| formula | symmetry | theory | remark | bulk over shear modulus | longitudinal sound speed [km/s] | transverse sound speed [km/s] | mean sound speed [km/s] | Debye temperature [K] | minimum lattice thermal conductivity [W/(m K)] |
|---|---|---|---|---|---|---|---|---|---|
| Y4GaSnN | Cmcm | r²SCAN | metallic, and in good metals electrons carry most of the heat | 1.55 | 5.17 | 3.04 | 3.37 | 346 | 0.75 |